Formula & Space group & Functional & Average QTAIM atomic volume of La [Å³] & Average QTAIM atomic volume of Y [Å³] & Average QTAIM atomic volume of P [Å³] \\
\hline
lanthanum yttrium phosphide La$_{2}$YP$_{3}$ & I4/mmm & r2SCAN+rVV10 & 21.7 & 16.2 & 32.4 \\